{"formula": "MgZrN2", "sg": "I41/amd", "case": "neutral N vacancy, N-rich", "xc": "r²SCAN", "formation energy before relaxation [eV]": 3.81}
{"formula": "RhIrAl2", "sg": "#123", "xc": "r²SCAN", "L* value": 72, "color coordinate a*": 1, "b* value": 2, "C* (CIELAB color)": 2}
{"formula": "Ni3Zn2Ge", "sg": "#164", "xc": "r²SCAN", "absolute value of eQV_zz/h at the germanium nucleus [MHz]": 9.78, "highest Ge NQR frequency [MHz]": 1.63}
{"formula": "Mn4Fe2Pd2CoNi3", "sg": "#107", "xc": "SevenNet-l3i5 (machine-learned potential)", "volume [A^3/atom]": 13.1}
{"formula": "Sr6Y2Al4O15", "sg": "C2", "xc": "r²SCAN", "max. longitudinal piezo coefficient e [C m⁻²]": 0.51, "maximum longitudinal piezoelectric strain coefficient [pC/N]": 4.0, "maximum shear piezoelectric coefficient d [pC/N]": 6.8, "unsigned hydrostatic piezo coefficient dh [pC/N]": 2.6, "maximum longitudinal g coefficient [mV m/N]": 24.8, "(k_t²)_max [%]": 0.9}
{"formula": "Bi3TiSbO9", "sg": "#4", "xc": "r²SCAN", "hole mass along the a-axis [mₑ]": 3.5, "mh* (∥ b) [mₑ]": 3.9, "effective hole mass along the ab-plane normal [mₑ]": 19}
{"formula": "MgMoO4", "sg": "#11", "xc": "r2SCAN+U", "ρ [g/cm3]": 3.88, "energy relative to competing phases [meV per atom]": 14}
{"formula": "Ca2AlF7", "sg": "#62", "xc": "HSE06", "computed Eg (direct) [eV]": 9.60, "computed E_gap with SO coupling [eV]": 9.60}
{"formula": "Ba3Ge5", "sg": "#63", "case": "V_Ge migration, path: the easiest", "xc": "r2SCAN on a learned potential's paths", "migration energy [eV]": 1.98}
{"formula": "Nb2C", "sg": "#164", "xc": "r2SCAN + spin-orbit coupling", "remark": "The undoped crystal's own electrons and holes change the coefficient by 10 μV/K or more up to 10²¹ per cm³ at 300 K, up to 10²¹ at 600 K and up to 10²¹ at 900 K, and the second set's often at heavier doping and lower temperature too. Those values, of which some even have their sign reversed, hang on the overlap, and on giving electrons and holes the same relaxation time. r2SCAN can close a real gap. HSE06 gives these bands no gap", "intrinsic Seebeck coefficient at 300 K [μV/K]": -24, "intrinsic Seebeck coefficient at 600 K [μV/K]": -38, "intrinsic Seebeck coefficient at 900 K [μV/K]": -42}
{"formula": "NbTiRuC", "sg": "#187", "xc": "PBEsol", "lowest zone-centre optic mode frequency (negative when imaginary) [cm-1]": 48.42, "ab-plane electron-phonon resistivity at 300 K [μΩ cm]": 41.72, "c-axis ρe-ph at 300 K [μΩ cm]": 126.2, "total EPC strength λ": 0.985, "mean free path of electrons at 300 K [nm]": 2.640}
{"formula": "YMg2Sn2", "sg": "#123", "xc": "r²SCAN", "plasma energy [eV]": 4.72, "√⟨v_F²⟩ [×10⁵ m/s]": 7.89, "product of resistivity and mean free path [×10⁻¹⁶ Ω m²]": 18.9, "min. plasma freq. [eV]": 3.91, "largest intraband plasma frequency [eV]": 6.02, "ρ × λ (best axis) [×10⁻¹⁶ Ω m²]": 13.2}
{"formula": "CaGd2O4", "sg": "#63", "xc": "r²SCAN", "shear modulus G [GPa]": 37.0, "elastic modulus [GPa]": 101, "Poisson's coefficient ν": 0.36, "ρ [g/cm3]": 6.76, "bulk modulus under hydrostatic loading [GPa]": 121, "universal elastic anisotropy (AU)": 10}
{"formula": "Ti6ON5", "sg": "C2/m", "xc": "r²SCAN", "second-order elastic constant C44 [GPa]": 199, "second-order elastic constant C55 [GPa]": 194, "second-order elastic constant C66 [GPa]": 170, "second-order elastic constant C15 [GPa]": -25.7, "second-order elastic constant C25 [GPa]": 30.6, "second-order elastic constant C35 [GPa]": 3.1}
{"formula": "LuZn2SbO6", "sg": "#146", "xc": "PBEsol", "electron effective mass [mₑ]": 0.27}
{"formula": "(010) AgH3NBr surface", "sg": "#11", "case": "5.9 Å film", "xc": "HSE06", "surface ionization potential [eV]": 5.97}
{"formula": "TaNbFe2B2", "sg": "#38", "xc": "v2-sregTM", "electronic density of states near the Fermi level (within about 0.4 eV) [states/eV per atom]": 0.382, "spin polarization near the Fermi level [%]": -8.53, "maximum atom-resolved spin moment [μ_B]": 2.280}
{"formula": "monoclinic NbSe3 (10-1)/cubic C (110) stack", "xc": "r2SCAN+rVV10", "shortest interfacial contact distance [Å]": 2.05}
{"formula": "BaCa2RuO5", "sg": "#71", "xc": "r²SCAN", "volume dependence of the magnetic moment, ∂ln m/∂ln V": 0.14, "bulk modulus under hydrostatic loading [GPa]": 131}
{"formula": "CaAs2O6", "sg": "#162", "case": "H in an interstitial position", "xc": "r2SCAN with HSE06 band edges", "remark": "further charges may be stable", "(+1/−1) CTL above the VBM [eV]": 4.75, "(+1/−1) CTL below the CBM [eV]": 0.96}
{"formula": "Fe3Co4Ge", "sg": "#123", "xc": "r²SCAN", "unscreened Drude plasma frequency ħω_p [eV]": 5.61, "lowest plasmon frequency [eV]": 17.29, "−Re(ε)/Im(ε) at a wavelength of 633 nm": 0.05, "solar absorptivity of the opaque material [%]": 40, "VLT (10 nm film) [%]": 19, "spectral extent of optical hyperbolicity [eV]": 0.00}
{"formula": "PdAg5Au2", "sg": "Cm", "xc": "r²SCAN", "second-order elastic constant C11 [GPa]": 190, "second-order elastic constant C12 [GPa]": 85.3, "second-order elastic constant C13 [GPa]": 87.0, "second-order elastic constant C22 [GPa]": 182, "second-order elastic constant C23 [GPa]": 108, "second-order elastic constant C33 [GPa]": 177}
{"formula": "A15 Cr3Ga", "sg": "Pm-3n", "xc": "BLYP", "net magnetization [μB/atom]": 0.00}
{"formula": "Zr3P", "sg": "#63", "xc": "r²SCAN", "volume [A^3/atom]": 20.0}